DFT results

Boltzmann equation in the hybrid HSE06, with Au's mass set to 89 predicts that Y₂AuTe [Cmcm] (temperature: 300, mass of: Au, mass: 89.0) (remark: without scattering by electrons; metallic, and in good metals electrons carry most of the heat; the lattice part leaves out scattering by electrons, so may be too high) has a κph,b (300 K, HSE06 BTE, modified mass for one atomic species) of 2.39 W/m-K and a lattice thermal conductivity along the c axis at room temperature (BTE, HSE06) with the atomic mass of one element altered of 7.21 W/m-K.